Formula & Space group & System & Functional & Directionally averaged tensile surface stress [N/m] \\
\hline
CsO8P2Sb & P-3, trigonal & (0001)-oriented surface, top layer half a plane of Cs, then O & r2SCAN & -0.1 \\
Cu2PSe4 & I-42m & (101) surface, ending in Se over Cu & r2SCAN & -0.1 \\
tetragonal SFRO & - & (101)-oriented surface, top layer half a plane of Fe, then O & r2SCAN & -1.3 \\
CdHgS2 & Pna2_1, orthorhombic & (010)-oriented surface, top layer CdHgS2, then CdHgS2 & r2SCAN+rVV10 & 0.2 \\
MgPd5Te & P4/mmm, tetragonal & (100)-oriented surface, top layer half a plane of MgPd2, then Pd3Te & r2SCAN & 1.1 \\
zirconium disilicide (ZrSi2) & Fddd, orthorhombic & (001)-oriented surface, top layer ZrSi2, then ZrSi2 & r2SCAN & 1.8 \\
α-zinc diphosphide & - & (001)-oriented surface, top layer Zn, then P & r2SCAN & -0.2 \\
Bi4MgO8 & P-1, triclinic & (001)-oriented surface, top layer half a plane of Bi, then Bi and O & r2SCAN & 0.5 \\
cesium hexachlorotungstate(V) (CsWCl6) & C2/c, monoclinic & (111)-oriented surface, top layer Cl, then Cl, Cl, Cl and Cs & r2SCAN+U+rVV10 & 0.1 \\
tungsten aluminum boride (WAlB) & Cmcm, orthorhombic & (100)-oriented surface, top layer WAlB, then WAlB & r2SCAN & 3.0 \\
Sr2PtSn2 & C2/m & (010) surface, ending in Sr2PtSn2 over Sr2PtSn2 & r2SCAN & 0.4 \\
CuMnSbO6 & P42nm & (100) surface, ending in 3 O over CuMnSb, pattern: 2 of 2 that end so & r2SCAN+U & 2.6 \\
thallium(I) trithiocarbonate (Tl2CS3) & C2/c, monoclinic & (110)-oriented surface, top layer Tl, then S & r2SCAN+rVV10 & 0.0 \\
MnP-type iridium monosilicide & - & (001)-oriented surface, top layer Si, then Ir & r2SCAN & -2.2 \\
MgSc2Si2 & P4/mbm, tetragonal & (100)-oriented surface, top layer half a plane of Mg, then Si & r2SCAN & 1.3 \\
Sc2Nb3Si4 & Pnma & (001) surface, ending in half a plane of Nb over 2 Si, Si, Si, Sc2Nb2, Sc2Nb2, Si, Si, 2 Si, 2 Nb and 2 Si & r2SCAN & 1.3 \\